DFT results

Task: estimate the r²SCAN+rVV10 result for Ba3VS5 (Pnma).
Answer: constant-volume heat capacity at 50 K 81.9 J/(mol K), constant-volume heat capacity at 100 K 147.6 J/(mol K), constant-volume heat capacity at 200 K 191.7 J/(mol K), constant-volume heat capacity at 298 K 207.0 J/(mol K), constant-volume heat capacity at 600 K 219.6 J/(mol K) and constant-volume heat capacity at 1000 K 222.3 J/(mol K)

In experiments on MgSe (rock salt, Fm-3m), the heat capacity is 47.98 J/(mol K) (298 K).
Q: What does r²SCAN+rVV10 give for magnesium selenide (MgSe) (P6₃/m)?
A: The constant-volume heat capacity at 50 K is 14.8 J/(mol K), the constant-volume heat capacity at 100 K is 28.6 J/(mol K), the constant-volume heat capacity at 200 K is 41.6 J/(mol K), the constant-volume heat capacity at 298 K is 45.8 J/(mol K), the constant-volume heat capacity at 600 K is 48.8 J/(mol K) and the constant-volume heat capacity at 1000 K is 49.4 J/(mol K).

Task: estimate the r2SCAN meta-GGA result for ScInB₂O₆ (R-3).
Answer: constant-volume heat capacity at 50 K 15 J/(mol K), constant-volume heat capacity at 100 K 55 J/(mol K), constant-volume heat capacity at 200 K 119 J/(mol K), constant-volume heat capacity at 298 K 157 J/(mol K), constant-volume heat capacity at 600 K 211 J/(mol K) and constant-volume heat capacity at 1000 K 233 J/(mol K)

Task: estimate the r2SCAN meta-GGA result for PrB₂O₄Cl (P-1).
Answer: constant-volume heat capacity at 50 K 25.6 J/(mol K), constant-volume heat capacity at 100 K 62.4 J/(mol K), constant-volume heat capacity at 200 K 103.2 J/(mol K), constant-volume heat capacity at 298 K 127.2 J/(mol K), constant-volume heat capacity at 600 K 166.4 J/(mol K) and constant-volume heat capacity at 1000 K 184.8 J/(mol K)

Task: estimate the r2SCAN meta-GGA result for W₂GdRbO₈ (C2/c).
Answer: constant-volume heat capacity at 50 K 49 J/(mol K), constant-volume heat capacity at 100 K 110 J/(mol K), constant-volume heat capacity at 200 K 186 J/(mol K), constant-volume heat capacity at 298 K 227 J/(mol K), constant-volume heat capacity at 600 K 275 J/(mol K) and constant-volume heat capacity at 1000 K 289 J/(mol K)

Q: What does r2SCAN meta-GGA give for ZnTiB₂O₆ (P2₁/c)?
A: The constant-volume heat capacity at 50 K is 16 J/(mol K), the constant-volume heat capacity at 100 K is 55 J/(mol K), the constant-volume heat capacity at 200 K is 118 J/(mol K), the constant-volume heat capacity at 298 K is 157 J/(mol K), the constant-volume heat capacity at 600 K is 212 J/(mol K) and the constant-volume heat capacity at 1000 K is 233 J/(mol K).

Q: What does r2SCAN meta-GGA give for pyrochlore yttrium iridate (Y2Ir2O7)?
A: The constant-volume heat capacity at 50 K is 30 J/(mol K), the constant-volume heat capacity at 100 K is 85 J/(mol K), the constant-volume heat capacity at 200 K is 165 J/(mol K), the constant-volume heat capacity at 298 K is 209 J/(mol K), the constant-volume heat capacity at 600 K is 254 J/(mol K) and the constant-volume heat capacity at 1000 K is 267 J/(mol K).

Task: estimate the r²SCAN+U result for VLa₂CaO₆ (P2₁/c).
Answer: constant-volume heat capacity at 50 K 35 J/(mol K), constant-volume heat capacity at 100 K 89 J/(mol K), constant-volume heat capacity at 200 K 167 J/(mol K), constant-volume heat capacity at 298 K 203 J/(mol K), constant-volume heat capacity at 600 K 236 J/(mol K) and constant-volume heat capacity at 1000 K 244 J/(mol K)

Task: estimate the r2SCAN meta-GGA result for KCu₂S₂O₁₀H₂ (C2/m).
Answer: constant-volume heat capacity at 50 K 56 J/(mol K), constant-volume heat capacity at 100 K 122 J/(mol K), constant-volume heat capacity at 200 K 211 J/(mol K), constant-volume heat capacity at 298 K 267 J/(mol K), constant-volume heat capacity at 600 K 352 J/(mol K) and constant-volume heat capacity at 1000 K 388 J/(mol K)

Task: estimate the r²SCAN+U result for MnTiB₂O₆ (R-3).
Answer: constant-volume heat capacity at 50 K 13 J/(mol K), constant-volume heat capacity at 100 K 52 J/(mol K), constant-volume heat capacity at 200 K 117 J/(mol K), constant-volume heat capacity at 298 K 156 J/(mol K), constant-volume heat capacity at 600 K 212 J/(mol K) and constant-volume heat capacity at 1000 K 233 J/(mol K)

Q: What does r²SCAN+U give for MgCrF4 (C2/c)?
A: The constant-volume heat capacity at 50 K is 19.2 J/(mol K), the constant-volume heat capacity at 100 K is 54.6 J/(mol K), the constant-volume heat capacity at 200 K is 102.6 J/(mol K), the constant-volume heat capacity at 298 K is 123.6 J/(mol K), the constant-volume heat capacity at 600 K is 142.2 J/(mol K) and the constant-volume heat capacity at 1000 K is 147.0 J/(mol K).

Q: What does r2SCAN meta-GGA give for IrMgAgF₆ (P-31c)?
A: The constant-volume heat capacity at 50 K is 46.8 J/(mol K), the constant-volume heat capacity at 100 K is 95.4 J/(mol K), the constant-volume heat capacity at 200 K is 158.4 J/(mol K), the constant-volume heat capacity at 298 K is 188.1 J/(mol K), the constant-volume heat capacity at 600 K is 214.2 J/(mol K) and the constant-volume heat capacity at 1000 K is 220.5 J/(mol K).

Task: estimate the r2SCAN meta-GGA result for Ca2GaIrO6 (P21/c).
Answer: constant-volume heat capacity at 50 K 23 J/(mol K), constant-volume heat capacity at 100 K 79 J/(mol K), constant-volume heat capacity at 200 K 159 J/(mol K), constant-volume heat capacity at 298 K 197 J/(mol K), constant-volume heat capacity at 600 K 234 J/(mol K) and constant-volume heat capacity at 1000 K 243 J/(mol K)

Q: What does r2SCAN meta-GGA give for magnesium hafnate (MgHfO3) (R-3)?
A: The constant-volume heat capacity at 50 K is 11.0 J/(mol K), the constant-volume heat capacity at 100 K is 33.5 J/(mol K), the constant-volume heat capacity at 200 K is 73.5 J/(mol K), the constant-volume heat capacity at 298 K is 95.0 J/(mol K), the constant-volume heat capacity at 600 K is 115.5 J/(mol K) and the constant-volume heat capacity at 1000 K is 121.5 J/(mol K).

Q: What does r2SCAN meta-GGA give for dicalcium aluminate (Ca2Al2O5) (Fmmm)?
A: The constant-volume heat capacity at 50 K is 13.5 J/(mol K), the constant-volume heat capacity at 100 K is 53.1 J/(mol K), the constant-volume heat capacity at 200 K is 123.3 J/(mol K), the constant-volume heat capacity at 298 K is 162.9 J/(mol K), the constant-volume heat capacity at 600 K is 205.2 J/(mol K) and the constant-volume heat capacity at 1000 K is 216.9 J/(mol K).

Q: What does r2SCAN meta-GGA give for PbAs2O6 (P-31m)?
A: The constant-volume heat capacity at 50 K is 30.6 J/(mol K), the constant-volume heat capacity at 100 K is 62.1 J/(mol K), the constant-volume heat capacity at 200 K is 120.6 J/(mol K), the constant-volume heat capacity at 298 K is 160.2 J/(mol K), the constant-volume heat capacity at 600 K is 203.4 J/(mol K) and the constant-volume heat capacity at 1000 K is 216.9 J/(mol K).